Simulation summary

Within DFT (r2SCAN), Mo1 S4 Se2 W2 in P3m1 is found to have an E<sub>g</sub> (r2SCAN, no SOC) of 0.74 eV.
Ag2 Ce1 S6 Sc2 in C2/m was studied in DFT (r2SCAN), where its E<sub>g</sub> (r2SCAN, no SOC) equals 0.82 eV.